{"formula": "Sc2Te0.312Se2.688", "sg": "Fddd", "case": "random-alloy phase", "xc": "HSE", "calculated E_gap with SO coupling [eV]": 1.06, "calculated minimum direct band gap [eV]": 1.23, "calculated bandgap bowing coefficient b [eV]": 0.79, "bowing parameter with spin-orbit coupling [eV]": 0.92}
{"formula": "Li2NiO4Zr", "sg": "I-4m2", "xc": "r2SCAN+U", "conduction-band effective mass parallel to the ab plane [m₀]": 0.46}
{"formula": "dolomite-type B2MgO6Sn", "case": "at a temperature of 600 K", "xc": "r²SCAN", "size of cubic forces relative to harmonic forces in per cent for classical thermal motion": 18, "four-phonon share of heat-carrying phonon scattering in per cent": 7, "off-diagonal contribution to lattice thermal conductivity in percent": 6}
{"formula": "AgBaCuSe4Si", "sg": "I-4", "xc": "r2SCAN+rVV10", "magnetic moment [μB per atom]": 0.00}
{"formula": "CrFSe2Si", "sg": "P4/mmm", "xc": "r²SCAN", "electron occupation of the 3d subshell per chromium atom": 4.7, "band center ε_3d − E_F of occupied Cr states [eV]": -1.45, "electron occupation of the 3p subshell per silicon atom": 1.3, "band center ε_3p − E_F of occupied Si states [eV]": -6.09, "electron occupation of the 4p subshell per selenium atom": 4.6, "band center ε_4p − E_F of occupied Se states [eV]": -3.53}
{"formula": "Ba4Cu2HgO10Tl2", "sg": "I4/mmm", "xc": "r²SCAN", "average copper spin moment with its induced spin polarisation included [Bohr magnetons]": 0.59}
{"formula": "BaCaSn", "sg": "P63mc", "xc": "r²SCAN", "energy above the hull (EAH) [meV atom⁻¹]": 93, "energy of cohesion [eV per atom]": 3.19, "theoretical density [g/cm^3]": 4.36, "heat of formation with spin-orbit effects included [eV per atom]": -0.735}
{"formula": "H3O16P4W2", "sg": "P1", "xc": "r2SCAN+U", "E_form [eV per atom]": -2.10}
{"formula": "NSc2VZn", "sg": "P4/mmm", "xc": "DFT-LDA", "density of states within about 0.2 eV of the Fermi energy [states/eV per atom]": 0.654, "spin polarization P close to the Fermi level [%]": -7.22, "highest spin magnetic moment among all atomic sites [Bohr magnetons]": 0.924}
{"formula": "Ca3Ir2Si4", "sg": "C2/m", "xc": "r²SCAN", "R(450 nm) [%]": 41, "R(550 nm) [%]": 44, "R(633 nm) [%]": 42, "R(650 nm) [%]": 42}
{"formula": "Dy2CuGe4O12", "sg": "P-1", "xc": "r2SCAN and HSE06", "optical permittivity ε_opt": 3.23, "ionic dielectric constant": 4.97, "refractive index": 1.80, "birefringence": 0.071, "reflectivity below the band gap": 0.081, "α_e [Å³ per formula unit]": 25.5}
{"formula": "Ba5O10Ru2", "sg": "C222_1", "xc": "HSE", "calculated minimum direct band gap [eV]": 2.62}
{"formula": "melt-quenched amorphous (Ga2O3)0.587(SnO2)0.413", "xc": "r2SCAN+rVV10", "remark": "a learned potential made the glass", "Cahill–Pohl κ_min at 300 K [W/mK]": 1.0, "Cahill-Pohl minimum thermal conductivity at high temperature [W/mK]": 1.2, "longitudinal acoustic (LA) sound velocity v_LA [km s⁻¹]": 5.42, "v_T [km s⁻¹]": 2.87}
{"formula": "P2Sc3Se", "sg": "Immm", "xc": "DFT-LDA", "E_form [eV per atom]": -1.71}
{"formula": "CaMgSe2", "sg": "P4/mmm", "case": "ε_biax = -1% in the (100) plane", "xc": "PET-OMAD-S+D3(BJ) (machine-learned potential)", "cell volume per atom [Å3/atom]": 21.7}
{"formula": "alpha-PbO2-type O2Sn", "sg": "Pbcn", "case": "ε_[001] = +1.2%, uniaxial", "xc": "HSE", "optical absorption threshold at 10 per micron [eV]": 5.094, "optical reflectance for 589 nm light [%]": 9.822, "index of refraction n for 589 nm light": 1.913, "extinction coefficient κ (λ = 589 nm)": 0.000, "index of refraction n for 193 nm light": 2.147, "extinction coefficient κ (λ = 193 nm)": 0.316, "expt.": "unstrained O2Sn (cassiterite, P42/mnm): refractive index = 2.029 (single crystal, at 589 nm, mean of the principal indices)"}